Pu₂GaKCl₈ (space group P2/m, no. 10) by r2SCAN+rVV10 → total magnetic moment per atom 0.83 μB/atom